{"compound": "Zr₃RhPd₂Zn₃", "space_group": "P6̄2m", "method": "r²SCAN", "remark": "metallic, and in good metals electrons carry most of the heat", "B/G ratio": 3.49, "P-wave velocity V_P [km/s]": 4.78, "shear wave velocity [km/s]": 2.18, "average acoustic velocity [km/s]": 2.45, "Debye temperature [K]": 284, "theoretical minimum κ_L [W/m-K]": 0.77}
{"compound": "Ni2RuRh", "space_group": "I-4m2", "method": "r²SCAN", "remark": "metallic, and in good metals electrons carry most of the heat", "B/G ratio": 2.04, "P-wave velocity V_P [km/s]": 6.39, "shear wave velocity [km/s]": 3.48, "average acoustic velocity [km/s]": 3.88, "Debye temperature [K]": 504, "theoretical minimum κ_L [W/m-K]": 1.4}
{"compound": "Y2RuO6", "space_group": "P21/c", "method": "r²SCAN", "B/G ratio": 1.85, "P-wave velocity V_P [km/s]": 5.17, "shear wave velocity [km/s]": 2.90, "average acoustic velocity [km/s]": 3.23, "Debye temperature [K]": 411, "theoretical minimum κ_L [W/m-K]": 1.1}
{"compound": "Ba₂P₂TeO₉", "space_group": "P1̄", "method": "r²SCAN", "B/G ratio": 2.04, "P-wave velocity V_P [km/s]": 4.37, "shear wave velocity [km/s]": 2.38, "average acoustic velocity [km/s]": 2.65, "Debye temperature [K]": 318, "theoretical minimum κ_L [W/m-K]": 0.82}
{"compound": "BaAg2MnV2O8", "space_group": "P-3", "method": "r2SCAN+U", "B/G ratio": 2.92, "P-wave velocity V_P [km/s]": 4.86, "shear wave velocity [km/s]": 2.36, "average acoustic velocity [km/s]": 2.65, "Debye temperature [K]": 328, "theoretical minimum κ_L [W/m-K]": 0.92}
{"compound": "Ca₅Zn₂Sb", "space_group": "I4/mcm", "method": "r²SCAN", "remark": "metallic, and in good metals electrons carry most of the heat", "B/G ratio": 2.17, "P-wave velocity V_P [km/s]": 4.09, "shear wave velocity [km/s]": 2.18, "average acoustic velocity [km/s]": 2.44, "Debye temperature [K]": 235, "theoretical minimum κ_L [W/m-K]": 0.49}
{"compound": "Ni₈RuTe₈", "space_group": "Fm3̄m", "method": "r²SCAN", "remark": "metallic, and in good metals electrons carry most of the heat", "B/G ratio": 2.11, "P-wave velocity V_P [km/s]": 4.55, "shear wave velocity [km/s]": 2.45, "average acoustic velocity [km/s]": 2.74, "Debye temperature [K]": 299, "theoretical minimum κ_L [W/m-K]": 0.71}
{"compound": "C8H6N6NiZn", "space_group": "C2/c", "method": "r2SCAN+rVV10", "B/G ratio": 2.96, "P-wave velocity V_P [km/s]": 4.05, "shear wave velocity [km/s]": 1.95, "average acoustic velocity [km/s]": 2.20, "Debye temperature [K]": 279, "theoretical minimum κ_L [W/m-K]": 0.80}
{"compound": "Ta₂MoPd", "space_group": "P4/mmm", "method": "r²SCAN", "remark": "metallic, and in good metals electrons carry most of the heat", "B/G ratio": 3.02, "P-wave velocity V_P [km/s]": 4.80, "shear wave velocity [km/s]": 2.30, "average acoustic velocity [km/s]": 2.59, "Debye temperature [K]": 302, "theoretical minimum κ_L [W/m-K]": 0.80}
{"compound": "Mg₁₀FeO₁₁", "space_group": "P1̄", "method": "r2SCAN+U", "B/G ratio": 1.33, "P-wave velocity V_P [km/s]": 9.37, "shear wave velocity [km/s]": 5.74, "average acoustic velocity [km/s]": 6.33, "Debye temperature [K]": 894, "theoretical minimum κ_L [W/m-K]": 2.6}
{"compound": "MgSb", "space_group": "Pbca", "method": "r2SCAN+rVV10", "B/G ratio": 2.12, "P-wave velocity V_P [km/s]": 4.01, "shear wave velocity [km/s]": 2.16, "average acoustic velocity [km/s]": 2.41, "Debye temperature [K]": 235, "theoretical minimum κ_L [W/m-K]": 0.50}
{"compound": "Nb3V2W3", "space_group": "Immm", "method": "r²SCAN", "remark": "metallic, and in good metals electrons carry most of the heat", "B/G ratio": 2.78, "P-wave velocity V_P [km/s]": 5.25, "shear wave velocity [km/s]": 2.59, "average acoustic velocity [km/s]": 2.91, "Debye temperature [K]": 344, "theoretical minimum κ_L [W/m-K]": 0.91}
{"compound": "Na2TiSi4O11·2H2O", "space_group": "P4212", "method": "r²SCAN", "B/G ratio": 1.87, "P-wave velocity V_P [km/s]": 6.08, "shear wave velocity [km/s]": 3.40, "average acoustic velocity [km/s]": 3.78, "Debye temperature [K]": 491, "theoretical minimum κ_L [W/m-K]": 1.4}
{"compound": "TiCr₂Al₅", "space_group": "I4/mmm", "method": "r²SCAN", "remark": "metallic, and in good metals electrons carry most of the heat", "B/G ratio": 1.39, "P-wave velocity V_P [km/s]": 7.33, "shear wave velocity [km/s]": 4.44, "average acoustic velocity [km/s]": 4.91, "Debye temperature [K]": 592, "theoretical minimum κ_L [W/m-K]": 1.5}
{"compound": "Sr₄Ca₃Zn", "space_group": "P4/mmm", "method": "r²SCAN", "remark": "metallic, and in good metals electrons carry most of the heat", "B/G ratio": 1.91, "P-wave velocity V_P [km/s]": 3.31, "shear wave velocity [km/s]": 1.84, "average acoustic velocity [km/s]": 2.05, "Debye temperature [K]": 172, "theoretical minimum κ_L [W/m-K]": 0.31}
{"compound": "CaBiO₃", "space_group": "P2₁/c", "method": "r²SCAN", "B/G ratio": 2.23, "P-wave velocity V_P [km/s]": 5.37, "shear wave velocity [km/s]": 2.84, "average acoustic velocity [km/s]": 3.18, "Debye temperature [K]": 389, "theoretical minimum κ_L [W/m-K]": 1.0}
{"compound": "PbSn(PO4)2", "space_group": "P21/c", "method": "r²SCAN", "B/G ratio": 1.49, "P-wave velocity V_P [km/s]": 4.69, "shear wave velocity [km/s]": 2.79, "average acoustic velocity [km/s]": 3.09, "Debye temperature [K]": 389, "theoretical minimum κ_L [W/m-K]": 1.0}
{"compound": "Ba2Ga3Al5", "space_group": "Ibam", "method": "r²SCAN", "remark": "metallic, and in good metals electrons carry most of the heat", "B/G ratio": 1.38, "P-wave velocity V_P [km/s]": 4.98, "shear wave velocity [km/s]": 3.02, "average acoustic velocity [km/s]": 3.34, "Debye temperature [K]": 350, "theoretical minimum κ_L [W/m-K]": 0.76}
{"compound": "Co4Al3Ge", "space_group": "Pmmm", "method": "r²SCAN", "remark": "metallic, and in good metals electrons carry most of the heat", "B/G ratio": 1.63, "P-wave velocity V_P [km/s]": 6.94, "shear wave velocity [km/s]": 4.03, "average acoustic velocity [km/s]": 4.47, "Debye temperature [K]": 590, "theoretical minimum κ_L [W/m-K]": 1.6}
{"compound": "Ta3Ni2Pt3", "space_group": "Immm", "method": "r²SCAN", "remark": "metallic, and in good metals electrons carry most of the heat", "B/G ratio": 2.78, "P-wave velocity V_P [km/s]": 4.66, "shear wave velocity [km/s]": 2.30, "average acoustic velocity [km/s]": 2.58, "Debye temperature [K]": 313, "theoretical minimum κ_L [W/m-K]": 0.86}
{"compound": "LaMoO₄F", "space_group": "P2₁/c", "method": "r²SCAN", "B/G ratio": 2.70, "P-wave velocity V_P [km/s]": 4.73, "shear wave velocity [km/s]": 2.35, "average acoustic velocity [km/s]": 2.64, "Debye temperature [K]": 312, "theoretical minimum κ_L [W/m-K]": 0.83}
{"compound": "Ni₂Si(P₂O₇)₂", "space_group": "C2/c", "method": "r2SCAN+U", "B/G ratio": 1.48, "P-wave velocity V_P [km/s]": 6.71, "shear wave velocity [km/s]": 4.00, "average acoustic velocity [km/s]": 4.43, "Debye temperature [K]": 580, "theoretical minimum κ_L [W/m-K]": 1.6}
{"compound": "LiMgAlH₆", "space_group": "P321", "method": "r²SCAN", "B/G ratio": 1.36, "P-wave velocity V_P [km/s]": 8.37, "shear wave velocity [km/s]": 5.10, "average acoustic velocity [km/s]": 5.63, "Debye temperature [K]": 812, "theoretical minimum κ_L [W/m-K]": 2.4}
{"compound": "FrIBr₂", "space_group": "R3̄m", "method": "r2SCAN+rVV10", "B/G ratio": 1.90, "P-wave velocity V_P [km/s]": 2.11, "shear wave velocity [km/s]": 1.18, "average acoustic velocity [km/s]": 1.31, "Debye temperature [K]": 114, "theoretical minimum κ_L [W/m-K]": 0.21}